Calculated properties

Q: What does r2SCAN + spin-orbit coupling give for K2LiInMo3O12 (P21)?
A: The valence spin splitting is 2 meV and the conduction spin splitting is 0.00 meV.

Q: What does r2SCAN+rVV10 give for V₂CTe₂ (#166)?
A: The mean Bader charge (V) is 1.32 e, the mean Bader charge (C) is -1.79 e and the mean Bader charge (Te) is -0.43 e.